First-principles data

Calculations on InGa₂AlSbAs₃ in Amm2, No. 38 with PET-MAD-S 1.6 (machine-learned potential) yield a cell volume V of 410.9 Å³ and a number of formula units Z of 2.
With PBEsol, we obtain for Ca₃Ag₂ in Immm, No. 71 a cell volume V of 279.9 Å³ and a number of formula units Z of 2.
With vdW-DF, we obtain for Hf₂ZrTiS₈ in Pm, No. 6 a cell volume V of 285.8 Å³ and a number of atoms in the cell of 12.
Calculations on Ga₃Al₂P₅ in R3m, No. 160 with r2SCAN yield a cell volume V (hexagonal axes) of 609.8 Å³, a number of formula units Z of 3 and a volume per atom of 20.33 Å³.
With r2SCAN-L, we obtain for Ti5Mo4Al in P4/mmm a cell volume V of 159.6 Å³ and a number of formula units Z of 1.
With MACE-MPA-0 (machine-learned potential), we obtain for chalcopyrite magnesium silicon nitride a cell volume V (16 atoms) of 173.1 Å³.
Calculations on TaRuIrCo in Pmmm, No. 47 with PET-OMat-S (machine-learned potential) yield a cell volume V (4 atoms) of 56.15 Å³.
Calculations on AuSb in Pnma, No. 62 with PBEsol yield a cell volume V (Z = 4) of 174.6 Å³.
With PBEsol, we obtain for LaZr₃Al₈ in P3m1, No. 156 a cell volume V (12 atoms) of 222.4 Å³.
With EAM (force field), we obtain for bcc aluminum a cell volume V of 33.86 Å³ and a number of atoms in the cell of 2.
With r2SCAN+D3(BJ), we obtain for Zr₂Se₃Te in P3̄m1, No. 164 a cell volume V (12 atoms) of 320.3 Å³ and a volume per atom of 26.69 Å³.
With r2SCAN, we obtain for NaCaAs in Pnma a cell volume V of 317.4 Å³ and a number of formula units Z of 4.
Calculations on Y2GaN3 in P3m1 with SevenNet-l3i5 (machine-learned potential) yield a cell volume V (12 atoms) of 195.2 Å³.
Calculations on Ca4Al2Sb2Se3 in C2/m with r2SCAN yield a cell volume V of 597.1 Å³ and a number of formula units Z of 2.
Calculations on CoPd2Ni in Pmmm with PBEsol yield a cell volume V (Z = 1) of 50.68 Å³.
With rVV10, we obtain for Ga₆Se₅S in P3m1, No. 156 a cell volume V (Z = 1) of 300.8 Å³ and a volume per atom of 25.07 Å³.
Calculations on NiSiS in Pca2₁, No. 29 with PBEsol yield a cell volume V of 162.9 Å³ and a number of atoms in the cell of 12.
Calculations on In₂C₃N₆ in C2/m, No. 12 with PBEsol yield a cell volume V (22 atoms) of 253.1 Å³.
With r2SCAN, we obtain for LiCaP in P6₃/mmc, No. 194 a cell volume V of 115.4 Å³ and a number of atoms in the cell of 6.
With r2SCAN, we obtain for CeVB4 in P6/mmm a cell volume V of 118.2 Å³, a number of atoms in the cell of 12 and a volume per atom of 9.850 Å³.
Calculations on Ge3Se4 in P21/c with optB86b-vdW yield a cell volume V (Z = 4) of 706.2 Å³.
With PBEsol, we obtain for SrAu₂MgGe in Imm2, No. 44 a cell volume V of 216.6 Å³, a number of atoms in the cell of 10 and a volume per atom of 21.66 Å³.
With non-SCC DFTB (tight binding), we obtain for SiC (silicon carbide) in P6₃/mmc, No. 194 a cell volume V of 46.01 Å³, a number of atoms in the cell of 4 and a volume per atom of 11.50 Å³.
Calculations on SiTe₂ (silicon ditelluride) in Ibam, No. 72 with rVV10 yield a cell volume V (Z = 4) of 414.9 Å³ and a volume per atom of 34.57 Å³.